Calculated properties

Crystal & Space group & Case & Method & Isotopically pure lattice thermal conductivity [W m⁻¹ K⁻¹] & Isochoric heat capacity per unit volume [MJ/(m³ K)] & Anharmonic phonon linewidth as a percentage of phonon frequency (weighted by heat capacity) & Cubic anharmonic force as a percentage of the harmonic force at classical thermal displacements \\
\hline
Zn4B6O12Te & I-43m & at 600 K & r²SCAN & 7.1 & 3.43 & 2.4 & 17 \\